Computed values

[WC] MAX-phase V2CGe: unit-cell volume = 93.32 Å³, number of atoms in the cell = 8
[DFT (PBEsol)] CdHgZnS3 in #8: unit cell volume = 274.7 Å³, number of atoms in the cell = 12
[r2SCAN+rVV10] Sr8Pd2P in #12: volume of the unit cell (Z = 2) = 910.4 Å³, volume per atom = 41.38 Å³
[DFT (r2SCAN)] filled beta-Mn-type Mo3Re2C: cell volume V (Z = 4) = 328.6 Å³, volume per atom = 13.69 Å³
[DFT (r2SCAN)] Ba4Mg3Al in #123: cell volume V (8 atoms) = 322.0 Å³
[DFT-LDA] Sr2NiCuSb2 in #187: volume of the unit cell = 142.6 Å³, number of atoms in the cell = 6
[DFT (PBE)] Li2TaNbO6 in #38: cell volume (20 atoms) = 287.0 Å³
[r2SCAN+rVV10] NiScSe in P21/m: conventional cell volume (36 atoms) = 656.6 Å³, volume per atom = 18.24 Å³